Simulation summary

Formula	Symmetry	Theory	Volume of the conventional unit cell (9 atoms) [Å³]	Volume per atom [Å³]
CrHgAsO6	P312	r2SCAN+U	102.6	11.40